Computed values

BaCl2·H2O (Pnma) | r2SCAN | band center of the strongest IR absorption: 3565 cm^-1 | highest infrared intensity among the vibrational modes: 752 km/mol | total intensity of the IR-active modes: 2538 km/mol | frequency of the highest polar LO mode: 3749 cm^-1
gadolinium indate (Pnma) | r2SCAN and HSE06 | band center of the strongest IR absorption: 364 cm^-1 | highest infrared intensity among the vibrational modes: 617 km/mol | total intensity of the IR-active modes: 3888 km/mol | frequency of the highest polar LO mode: 648 cm^-1
CdIn2SiAs4 (I-42m) | r2SCAN+rVV10 and r2SCAN | band center of the strongest IR absorption: 377 cm^-1 | highest infrared intensity among the vibrational modes: 553 km/mol | total intensity of the IR-active modes: 1786 km/mol | frequency of the highest polar LO mode: 385 cm^-1
AgCuMgF6 (P-31c) | r2SCAN and HSE06 | band center of the strongest IR absorption: 419 cm^-1 | highest infrared intensity among the vibrational modes: 1649 km/mol | total intensity of the IR-active modes: 2537 km/mol | frequency of the highest polar LO mode: 500 cm^-1
Cu2MnSiTe4 (I-42m) | r2SCAN+rVV10 and PBEsol+U | band center of the strongest IR absorption: 326 cm^-1 | highest infrared intensity among the vibrational modes: 395 km/mol | total intensity of the IR-active modes: 981 km/mol | frequency of the highest polar LO mode: 355 cm^-1
zircon-type EuCrO4 | PBEsol+U | band center of the strongest IR absorption: 886 cm^-1 | highest infrared intensity among the vibrational modes: 1805 km/mol | total intensity of the IR-active modes: 3406 km/mol | frequency of the highest polar LO mode: 985 cm^-1
strontium yttrium copper telluride SrYCuTe3 (Cmcm) | r2SCAN+rVV10 and r2SCAN | band center of the strongest IR absorption: 137 cm^-1 | highest infrared intensity among the vibrational modes: 439 km/mol | total intensity of the IR-active modes: 1205 km/mol | frequency of the highest polar LO mode: 195 cm^-1
Al2Sn2S5 (Pna21) | r2SCAN | band center of the strongest IR absorption: 450 cm^-1 | highest infrared intensity among the vibrational modes: 407 km/mol | total intensity of the IR-active modes: 4811 km/mol | frequency of the highest polar LO mode: 483 cm^-1
YCrGeO5 (Pbam) | r2SCAN+U and HSE06 | band center of the strongest IR absorption: 478 cm^-1 | highest infrared intensity among the vibrational modes: 866 km/mol | total intensity of the IR-active modes: 6039 km/mol | frequency of the highest polar LO mode: 880 cm^-1
Ca3SnSi2O9 (P2_1/c) | r2SCAN | band center of the strongest IR absorption: 921 cm^-1 | highest infrared intensity among the vibrational modes: 786 km/mol | total intensity of the IR-active modes: 10104 km/mol | frequency of the highest polar LO mode: 1084 cm^-1
VP2O7 (P21) | r2SCAN+U and HSE06 | band center of the strongest IR absorption: 982 cm^-1 | highest infrared intensity among the vibrational modes: 2229 km/mol | total intensity of the IR-active modes: 15370 km/mol | frequency of the highest polar LO mode: 1266 cm^-1
FeO (C2/c) | r2SCAN+U and HSE06 | band center of the strongest IR absorption: 372 cm^-1 | highest infrared intensity among the vibrational modes: 438 km/mol | total intensity of the IR-active modes: 1276 km/mol | frequency of the highest polar LO mode: 601 cm^-1 [expt.: FeO (rock salt, Fm-3m): zone-centre LO phonon = 526.6 cm⁻¹ (298 K, nonstoichiometric Fe(1-x)O, phonon dispersion spectrum)]
KNaS2O7 (P-1) | r2SCAN | band center of the strongest IR absorption: 1248 cm^-1 | highest infrared intensity among the vibrational modes: 892 km/mol | total intensity of the IR-active modes: 4794 km/mol | frequency of the highest polar LO mode: 1354 cm^-1